| Compound | Space group | Functional | Result |
|---|---|---|---|
| La3Ir2In3 | C2/m | r2SCAN | mean Bader charge (La) 1.37 e; mean Bader charge (Ir) -1.42 e; mean Bader charge (In) -0.42 e |
| orthorhombic BiCa4NTe | Cmcm, #63 | r2SCAN+rVV10 | mean Bader charge (Ca) 1.40 e; mean Bader charge (Bi) -2.01 e; mean Bader charge (N) -2.04 e; mean Bader charge (Te) -1.57 e |
| trigonal SnCa2I6 | P-31m, #162 | r2SCAN+rVV10 | mean Bader charge (Ca) 1.52 e; mean Bader charge (Sn) 0.97 e; mean Bader charge (I) -0.67 e |
| tetragonal Au12Pd3Cr | P4/mmm, #123 | r2SCAN | mean Bader charge (Cr) 1.04 e; mean Bader charge (Pd) 0.07 e; mean Bader charge (Au) -0.10 e |